Crystal; Symmetry; Functional; Result
cubic lead(II) titanate; #221; CHGNet 0.3.0 (machine-learned potential); cell volume V (Z = 1) 62.82 Å³
tetragonal LaSc2In; #123; HSE06; "volume of the unit cell 108.0 Å³; number of formula units Z 1; volume per atom 26.99 Å³"
Mg2SnS4; P-3m1; MACE-MPA-0 (machine-learned potential); "volume of the conventional unit cell 312.0 Å³; number of formula units Z 2"
tetragonal Rb3O4F; #139; HSE06; conventional cell volume (16 atoms) 331.4 Å³